First-principles data

Q: What does HSE06 hybrid DFT give for P-4m2 InGaP2(100) [zincblende (110)] on P-4m2 Ga2AsP(112) [zincblende (110)], fit 4 (remark: not checked against measurements)?
A: The valence band offset ΔEv (positive if lower in Ga2AsP) is -0.14 eV and the conduction band offset ΔEc (positive if lower in Ga2AsP) is -0.11 eV.